V5CoPt4 (space group P4/mmm) was studied in DFT-r2SCAN (remark: metallic, and in good metals electrons carry most of the heat), where its bulk/shear modulus ratio equals 1.73, its longitudinal wave velocity equals 5.31 km/s, its transverse acoustic velocity equals 3.03 km/s, its mean sound velocity vm equals 3.37 km/s, its Debye temperature TD equals 419 K and its minimum lattice thermal conductivity κ_min equals 1.1 W/mK.
Within r²SCAN+rVV10, C14H8CuF4N4O4 (space group P-1) is found to have a bulk/shear modulus ratio of 2.05, a longitudinal wave velocity of 3.77 km/s, a transverse acoustic velocity of 2.05 km/s, a mean sound velocity vm of 2.29 km/s, a Debye temperature TD of 313 K and a minimum lattice thermal conductivity κ_min of 0.93 W/mK.